Calculated properties

* Nb₀.₆Ba₀.₄O₁.₉/4H-SiC: dielectric-dependent PBE0 (remark: a learned potential made the glass) calculated E_g (insulator) 5.84 eV
* orthorhombic SnSe₂ [Fdd2, No. 43]: HSE06+D3 formation energy per atom -0.33 eV atom⁻¹; vs measured: SnSe2 (P-3m1): formation enthalpy = -125 kJ/mol (298 K)
* NiAs-type AlP [P6₃/mmc, No. 194], germanium at the phosphorus position, site fraction 1/24: rMS-RPBEl (remark: doubtful: it includes the strain energy of another functional's geometry) substitutional energy 1.71 eV
* orthorhombic Y₂NiRu [Amm2, No. 38]: r2SCAN meta-GGA average Bader volume of Y 16.7 Å^3, average Bader volume of Ni 22.2 Å^3, average Bader volume of Ru 28.2 Å^3